DFT results

Ba9Sn4O17 [I-4] by r2SCAN meta-GGA => cell volume V (60 atoms) 1007 Å³